With r²SCAN+rVV10 with HSE06 band edges, we obtain for tetragonal CaHCl(001) deposited on hexagonal MoS2(0001) a valence offset (film less substrate) of -1.39 eV and a conduction offset (film less substrate) of 2.08 eV.
With HSE06+SOC, we obtain for valence-band holes in hexagonal potassium tin arsenide (KSnAs) (P6_3mc) a Seebeck coefficient at 300 K (doping 1e+18 per cm³) of 427 μV/K, a Seebeck coefficient at 300 K (doping 1e+19 per cm³) of 238 μV/K and a Seebeck coefficient at 300 K (doping 1e+20 per cm³) of 89 μV/K.
Calculations on tetragonal NiPdPtZn intermetallic (I-4m2) with r2SCAN meta-GGA yield a states at the Fermi level per eV per atom of its element (Ni 3d) of 1.59, a states at the Fermi level per eV per atom of its element (Pd 4d) of 0.40, a states at the Fermi level per eV per atom of its element (Pt 5d) of 0.49 and a states at the Fermi level per eV per atom of its element (Zn 3d) of 0.011.
With r²SCAN+U, we obtain for triclinic BiCuO(AsO4) (P-1) a magnetic moment of 0.00 μB/atom.
With r²SCAN+rVV10, we obtain for CoFBr (P21/m) (on the lattice of CoFCl) (remark: without LO-TO splitting) a highest zone-center phonon of 380 cm-1.
With HSE06 hybrid DFT, we obtain for RbCoNbS3 (P21/m) a calculated band gap of 0.94 eV.
Calculations on MnFeGa12 (Pm) with r2SCAN meta-GGA yield a mean Bader basin volume (Mn) of 13.0 Å³, a mean Bader basin volume (Fe) of 13.2 Å³ and a mean Bader basin volume (Ga) of 17.8 Å³.
Calculations on orthorhombic NiAg3 intermetallic (Pmmm) with r2SCAN meta-GGA yield a lowest optical phonon at the zone centre (negative if imaginary) of 92.02 cm⁻¹.
With r2SCAN meta-GGA, we obtain for tetragonal Ti5ZnBi2 intermetallic (I4/mcm) a field gradient Vzz (Zn) of 2.77 ×10²¹ V/m², a field gradient's asymmetry (Zn) of 0.00, a quadrupole coupling size (Zn) of 8.16 MHz, a highest NQR line (Zn) of 2.45 MHz, a field gradient Vzz (Bi) of 28.5 ×10²¹ V/m² and a field gradient's asymmetry (Bi) of 0.85.
Calculations on Li2W2O7 (P-1) (at 600 K) with r2SCAN meta-GGA yield a lattice thermal conductivity of 2.3 W/(m K), an isotopically pure lattice thermal conductivity of 2.3 W/(m K), a lattice thermal conductivity in 100 nm grains of 1.9 W/(m K), a lattice thermal diffusivity of 0.75 mm²/s, an isochoric heat capacity of 3.03 MJ/(m³ K) and a heat capacity weighted anharmonic linewidth percent of frequency of 6.3.
With r²SCAN+U, we obtain for MgCo2O4 (Fd-3m) (at 300 K) a cubic forces at classical thermal displacements percent of harmonic of 13, a four phonon percent of heat carrying phonons scattering of 2 and a tunnelling percent of conductivity of 2.
With r²SCAN with HSE06 band edges, we obtain for the H interstitial in cubic dysprosium platinum antimonide (DyPtSb) (F-43m) (in the growth that favours it most) a formation energy with Fermi level at valence band top (charge +1) of 1.58 eV and a formation energy with Fermi level at valence band top (charge -1) of 2.03 eV.
With r²SCAN+rVV10 with HSE06 band edges, we obtain for a Ga dopant on a Ge site in rhombohedral ordered GeTe0.25Se0.75 (R3m) (site 9b at 0.16 0.84 0.33, in the growth that favours it most) (remark: further charges may be stable) a formation energy with Fermi level at valence band top (charge +1) of 0.81 eV, a formation energy with Fermi level at valence band top (charge 0) of 0.85 eV and a formation energy with Fermi level at valence band top (charge -1) of 0.85 eV.
Calculations on monoclinic rubidium samarium terbium telluride (Rb3SmTb2Te6) (C2/m) with HSE06 hybrid DFT (remark: 4f levels left out) yield a calculated band gap of 1.92 eV.
With r²SCAN+rVV10, we obtain for monoclinic AsN (Cm) a calculated least direct gap of 2.36 eV.
Calculations on rhombohedral KLaTe2(10-14) deposited on cubic LaP(100) with r²SCAN+rVV10 with HSE06 band edges yield a valence offset (film less substrate) of -0.59 eV and a conduction offset (film less substrate) of 1.30 eV.
With r²SCAN+rVV10, we obtain for monoclinic cesium silver hafnium sulfide (CsAgHfS3) (P2_1/m) a nearest neighbours (Ag–S) of 2.49 Å, a nearest neighbours (Hf–S) of 2.50 Å and a nearest neighbours (Cs–S) of 3.44 Å.
Calculations on Ba6Sb2P (P21/c) with r²SCAN+rVV10 yield an energy above hull of 58 meV/atom, a cohesive energy of 3.56 eV/atom, a density of 4.53 g/cm³ and a formation energy with spin-orbit coupling of -1.060 eV/atom.
With r2SCAN meta-GGA, we obtain for yttrium dissolved at low concentration in orthorhombic yttrium hafnium nitride (YHf15N8) (Imm2) a heat of solution of the dopant of 0.74 eV, a heat of solution of the dopant at saturation of 0.87 eV, a change of volume by one atom of the dopant of 6.0 Å³ and a binding energy of the dopant with a vacancy of -0.02 eV.
Calculations on orthorhombic tantalum nickel phosphide (TaNiP) (Pnma) with r2SCAN meta-GGA yield a states at the Fermi level of 0.13 per eV per atom.
With HSE12s, we obtain for monoclinic OsS2Br12 (C2/m) a calculated band gap of 1.42 eV.
Calculations on a Tl dopant on a Pb site in triclinic Pb6B10O21 (P-1) (site 2i at 0.34 0.14 0.7, in the growth that favours it most) with r²SCAN with HSE06 band edges yield a formation energy with Fermi level in mid gap of 0.04 eV.
Calculations on trigonal BeAlAsTe (P3m1) with HSE06 hybrid DFT yield a calculated least direct gap of 2.56 eV.
Calculations on RbNaMnBr4 (P21/m) with r²SCAN+U+rVV10 yield a volume of 32.2 Å³/atom.